Formula; Space group; Theory; Remark; Formation enthalpy [eV/atom]; lab value
Er2Pd2In; P4/mbm; DFT (r2SCAN); -; -0.96; -
Cd5Al2; C2/c; WC; doubtful: it includes the strain energy of another functional's geometry; 0.07; -
AsTe; I4/mmm; r2SCAN+rVV10; -; 0.11; -
Ti5AuIn2; I4/mmm; DFT (r2SCAN); -; -0.25; -
InSbTe2; R3m; optB88-vdW; doubtful: it includes the strain energy of another functional's geometry; -0.16; -
Ti8Al2CN3O2; Cm; DFT (r2SCAN); -; -1.73; -
Bi2MgTiO6; R3; DFT (r2SCAN); -; -2.25; -
CaPt4Sn12; Im-3; DFT (r2SCAN); -; -0.39; -
Mo2Re2FeCoGa2; P-4m2; DFT-PBEsol; -; 0.04; -
Tb2SnI2; R-3m; r2SCAN+rVV10; -; -1.32; -
Y2CuGe; Amm2; DFT (r2SCAN); -; -0.66; -
HfSn2S4Se2; Cm; r2SCAN+D3(BJ); -; -0.91; -
Y4CSe; P2/m; DFT (r2SCAN); -; -0.85; -
Sc4TiSb5; I4/mmm; vdW-DF2; doubtful: it includes the strain energy of another functional's geometry; -0.69; -
KScTi2O6; C2/c; r2SCAN+D3(BJ)-ATM; -; -3.21; -
AgP2; P21/c; hybrid DFT (HSE06); -; -0.07; formation enthalpy = -10.7 kcal/mol (298 K)
KCu3O4; C2/m; DFT (r2SCAN); -; -0.83; -
Rh2Sb; P63/mmc; hybrid DFT (HSE06); doubtful: it includes the strain energy of another functional's geometry; -0.21; -
CoNi2Al3; P-3m1; DFT-PBEsol; -; -0.63; -
TaMnPt6; P4/mmm; DFT (r2SCAN); -; -0.70; -
Ba2Zn5Ge3; Ibam; DFT (r2SCAN); -; -0.41; -
AgAuZn5; Imma; DFT (r2SCAN); -; -0.09; -
AlBiS; Cmc21; PET-OMat-S (machine-learned potential); -; -0.52; -
Ag2MgGeS4; Pmn21; DFT (r2SCAN); -; -0.65; -